Computed values

When Co4Fe5Pt (#123) is calculated with GGA-PBEsol (remark: another spin order may be lower), the magnetic moment per formula unit is 20.91 μB. We ran r²SCAN on Mn5Sb4 (#87) and found that its magnetic moment is 11.11 μB/formula unit. We ran r²SCAN on NiPV (#62) and found that its net magnetic moment per f.u. is 0.00 μB. We ran r2SCANh on AlO8VW2 (#13) and found that its magnetic moment is 0.00 μB per formula unit. When Al4GdGe2Ni (#166) is calculated with r²SCAN (remark: other calculations of this phase find no net moment), the total magnetic moment per formula unit is 7.01 μB. When calcium metavanadate (#67) is calculated with r2SCAN+U, the total magnetic moment is 0.00 μB per formula unit. When spinel nickel orthogermanate is calculated with r²SCAN, the magnetic moment is 0.00 μB/formula unit. When BiCl12K4V (#166) is calculated with GGA-PBEsol (remark: doubtful; another spin order may be lower), the magnetic moment is 1.04 μB/formula unit. We ran optB86b-vdW on InS3Si (#162) and found that its magnetic moment is 0.00 μB/formula unit. We ran r2SCANh on CuOTl (#62) and found that its total spin moment per formula unit is 0.00 μB. When GaMoO3 (#11) is calculated with r²SCAN (remark: not the ground state), the net moment is 3.0 μB/formula unit. When TeSe2 (C2/m) is calculated with r2SCAN+D4, the magnetic moment per formula unit is 0.00 μB. We ran r²SCAN on K3O6Sr2Tc (#12) and found that its magnetic moment per formula unit is 0.00 μB. We ran B3LYP on Al15Cu16InS8Se24 (#1) and found that its net moment is 0.00 μB/formula unit. We ran r²SCAN on Co2CrMo (#225) and found that its net moment per formula unit is 5.95 μB. We ran r²SCAN on Sc6FeRu5 (Immm) and found that its total spin moment per formula unit is 0.00 μB. When Co2CuNi2 (#164) is calculated with HSE (remark: other calculations of this phase find no net moment), the magnetic moment per formula unit is 5.94 μB. We ran r2SCANh on sodium zinc arsenate (#173) and found that its total magnetic moment is 0.00 μB/formula unit. When O6Pu2Tl (#162) is calculated with r²SCAN, the total magnetic moment per formula unit is 7.00 μB. We ran r²SCAN on Mn2GaC MAX phase (P63/mmc) and found that its magnetic moment is 0.00 μB per formula unit. We ran r2SCAN+rVV10 on MgP2Zn2 (#164) and found that its total magnetization is 0.00 μB per formula unit. We ran r²SCAN on EuGe2Zn2 (#129) and found that its net magnetic moment is 0.00 μB per formula unit. When Cr3Cu3Li4O16Sb2 (#8) is calculated with r2SCAN+U, the net magnetic moment is 3.00 μB per formula unit. When CaCdMn2Bi4 (Pmm2) is calculated with GGA-PBEsol, the total magnetic moment per formula unit is 0.14 μB. When MnZnSeTe (P3m1) is calculated with LDA (remark: not the ground state), the net moment is 4.61 μB/formula unit. When MoSi3C4 (P-43m) is calculated with GGA-PBEsol (remark: not the ground state; doubtful), the magnetic moment is 1.06 μB per formula unit. When BCo6Si2 (#189) is calculated with r²SCAN, the total spin moment is 0.00 μB/formula unit. We ran r2SCAN+U on Sr2ZnCoO4 (Cmc21) and found that its magnetic moment per formula unit is 0.00 μB. When Pt4RbSr (#65) is calculated with LDA, the total spin moment is 0.00 μB per formula unit. We ran r2SCAN+rVV10 on Ba2HgO2I2 (C2/m) and found that its total spin moment is 0.00 μB per formula unit. We ran HISS on In8RhU2 (#123) (remark: not the ground state) and found that its total spin moment per formula unit is 5.93 μB. We ran r²SCAN on Co6CuNi5 (#156) (remark: another spin order may be lower) and found that its magnetic moment is 14.42 μB/formula unit.